We ran r²SCAN+rVV10 on YSc3Te6 (space group P21/m) and found that its mean Bader basin volume V_Bader of Y is 16.4 Å^3, its mean Bader basin volume V_Bader of Sc is 12.0 Å^3 and its mean Bader basin volume V_Bader of Te is 39.6 Å^3.